Simulation summary

At the r2SCAN+D4 level, In2Al2PSb3 in Pmm2 shows a directional harmonic mean hole mass ⟨1/m_h*⟩⁻¹ of 0.315 m_e.
At the r2SCAN+rVV10 level, Cs2Be2S3 in C2/c shows a bulk modulus K of 19 GPa.
According to r2SCAN meta-GGA, SrPd2Ge2 in I4/mmm has a magnitude of the Ge quadrupole coupling constant of 30.3 MHz and a Ge NQR frequency ν_NQR (highest line) of 5.06 MHz.
At the r2SCAN meta-GGA level, the (010) surface of Ca3Mg9Al8Si12O48 in C2 (remark: perhaps lowered by a distortion) shows an E_surf of 1.91 J/m^2.
At the r2SCAN with HSE06 band edges level, a V(Cd) center in Mg2CdZnS4 in I-42m (in the growth that favours it most) shows a defect formation energy at the valence band maximum (q = +4) of 1.34 eV, a defect formation energy at the valence band maximum (q = +3) of 1.25 eV, a defect formation energy at the valence band maximum (q = +2) of 1.10 eV, a defect formation energy at the valence band maximum (q = 0) of 3.03 eV, a defect formation energy at the valence band maximum (q = -1) of 3.80 eV and a defect formation energy at the valence band maximum (q = -2) of 5.71 eV.
According to r2SCAN meta-GGA, Y4FeGe8 in Pmm2 (remark: metallic, and in good metals electrons carry most of the heat) has a K/G of 1.64, a speed of longitudinal sound waves of 4.83 km/s, a transverse sound velocity of 2.80 km/s, a mean sound velocity v_m of 3.11 km/s, a Debye temperature θ_D of 338 K and a κ_ph,min of 0.77 W/(m·K).
At the r2SCAN+U level, bustamite-type CaFeSi2O6 shows an energy separation to the next valence band of the same spin of 0.00 eV and an energy spacing ΔE between the α- and β-spin valence-band tops of 1.27 eV.
According to r2SCAN meta-GGA, La2Ir3Pd2B4 in Fmmm has a Pd 4d electron count per atom (filled states) of 9.1, a Pd 4d-band center vs. E_F (occupied states) of -4.06 eV, a B 2p electron count per atom (filled states) of 2.4 and a B 2p-band center vs. E_F (occupied states) of -4.48 eV.
At the r2SCAN meta-GGA level, TaVNiPt in Pmmm shows an electronic DOS at the Fermi energy of 0.68 per eV per atom.
According to r2SCAN+rVV10, C7H3AgN2O6 in P2_1/c has an effective mass of electrons of 2.80 m_e.
At the r2SCAN shifted to the HSE06 gap + spin-orbit coupling level, RbTlIBr in P4/mmm shows an optical absorption edge at 1 μm⁻¹ (direct transitions only) of 2.83 eV, a calculated energy difference ΔE (absorption onset minus band gap) of 0.05 eV, an optical absorption edge at 10 μm⁻¹ (direct transitions only) of 3.49 eV, a direct absorption coefficient at 589 nm of 0.00 per μm and a limiting efficiency of a 0.5-micrometre-thick solar cell based on the direct absorption spectrum of 6.5 %.
At the r2SCAN+rVV10 level, Ba2CaAg2S4 in C2/m shows a K/G of 1.98, a speed of longitudinal sound waves of 4.35 km/s, a transverse sound velocity of 2.39 km/s, a mean sound velocity v_m of 2.67 km/s, a Debye temperature θ_D of 274 K and a κ_ph,min of 0.61 W/(m·K).